First-principles data

Compound; Symmetry; Case; Method; Remark; Result
La2Rh2Ir3B4; Fmmm; -; r²SCAN; -; "mean Bader charge on lanthanum atoms 1.58 e; mean Bader charge on rhodium atoms -0.28 e; mean Bader charge on iridium atoms -0.82 e; mean Bader charge on boron atoms -0.03 e"
γ-CoV2O6; P-1; -; r2SCAN+U; -; "me* at 6° from c 2.1 m0; electron effective mass at 5° from the normal to the bc plane 4.0 m0; electron effective mass at 5° from the normal to the ac plane 26 m0"
fcc PdH; -; -; revPBE+D3; -; "G_iso 54.1 GPa; effective isotropic Young modulus Y 149 GPa; effective isotropic Poisson ratio 0.376; elastic constant C11 246 GPa; elastic constant C12 177 GPa; elastic constant C13 177 GPa"
BaLa2ZnO5; I4/mcm; Al on Zn's site, in the growth that favours it most; r2SCAN with HSE06 band edges; further charges may be stable; formation energy at the VBM for charge state +1 -2.55 eV